{"compound": "Ta3Al2C", "space_group": "P4132", "system": "dilute Pd solute", "method": "DFT-r2SCAN", "remark": "it replaces Al; with a chemical potential of -0.42 eV for the replaced atom", "ΔH_sol (elemental solute reference) [eV]": -1.22}
{"compound": "rubidium bismuth bromide (RbBi2Br7)", "space_group": "P-1", "method": "r2SCAN+rVV10", "elastic stiffness constant C44 [GPa]": 6.8, "elastic stiffness constant C55 [GPa]": 6.0, "elastic stiffness constant C66 [GPa]": 6.1, "elastic stiffness constant C14 [GPa]": 1.2, "elastic stiffness constant C15 [GPa]": -0.4, "elastic stiffness constant C16 [GPa]": 0.9}
{"compound": "strontium zinc oxide (SrZn2O3)", "space_group": "Cmc21", "method": "HSE06, of the electrons alone, at long wavelengths", "optical birefringence": 0.017, "refractive index n": 1.857}
{"compound": "intermetallic Nb2IrAl3", "space_group": "P63/mmc", "method": "DFT-r2SCAN", "volume [A^3/atom]": 15.5}
{"compound": "BaCeO2I", "space_group": "Cmcm", "method": "r2SCAN+U shifted to the HSE06 gap", "calculated E_onset − E_g [eV]": 0.41, "photon energy at which the direct absorption coefficient reaches 10 μm⁻¹ [eV]": 5.96, "direct contribution to the absorption coefficient at 589 nm [per μm]": 0.00, "limiting efficiency of a 0.5-micrometre-thick solar cell based on the direct absorption spectrum [%]": 4.7}
{"compound": "europium copper phosphide (EuCuP)", "space_group": "P63/mmc", "system": "(10-12)-oriented surface, top layer CuP, then 2 Eu", "method": "DFT-r2SCAN", "direction-averaged surface stress (tensile positive) [N/m]": 0.2}
{"compound": "CdSb-type ZnSb", "system": "N on the Sb site (NSb)", "method": "r2SCAN with HSE06 band edges", "transition level (0/−2) above E_v [eV]": 0.20, "transition level (0/−2) below E_c [eV]": 0.42}
{"compound": "sodium cobalt gold oxide (Na4CoAuO5)", "space_group": "Cmcm", "method": "r2SCAN+U", "calculated smallest direct band-gap energy E_g,dir [eV]": 2.54, "calculated SOC-corrected band gap [eV]": 2.46}
{"compound": "intermetallic Ta2CrIr", "space_group": "P4/mmm", "method": "PET-OMAD-S (machine-learned potential)", "volume [A^3/atom]": 15.1}
{"compound": "Y4Rh7Ge6", "space_group": "Im-3m", "method": "DFT-r2SCAN", "remark": "metallic, and in good metals electrons carry most of the heat", "bulk-to-shear modulus ratio": 1.72, "speed of longitudinal sound waves [km/s]": 5.45, "transverse speed of sound [km/s]": 3.12, "average sound velocity [km/s]": 3.46, "characteristic Debye temperature Θ [K]": 400, "minimum lattice thermal conductivity κ_min [W/mK]": 0.98}
{"compound": "Mo2Co", "space_group": "I4/mcm", "method": "r2SCAN with spin–orbit coupling", "magnetic anisotropy constant K [MJ/m³]": 0.97, "magnetic anisotropy energy (MAE) [meV per magnetic atom]": 0.25}
{"compound": "intermetallic CoRh2Ni3Zn6", "space_group": "Immm", "method": "DFT-HSE06", "calculated band gap E_g [eV]": 0.00}
{"compound": "permingeatite (Cu3SbSe4)", "method": "r2SCAN+SOC", "remark": "doubtful: it includes the strain energy of another functional's geometry", "E_f [eV atom⁻¹]": -0.23, "experimental value": "formation enthalpy = -178.6 kJ/mol (298 K, EMF)"}
{"compound": "bismuth magnesium manganese oxide (Bi2MgMnO6)", "space_group": "P21/c", "method": "DFT-HSE06", "calculated band gap E_g [eV]": 2.42}
{"compound": "Mg2ZnCdTi2O8", "space_group": "Imm2", "method": "r2SCAN+D3(BJ)-ATM", "conduction-band effective mass [mₑ]": 0.95}
{"compound": "ordered AuBr0.5I0.5", "space_group": "P42cm", "system": "sheet, 2 layers", "method": "r2SCAN+D3(BJ)", "cleavage energy [J/m2]": 0.31}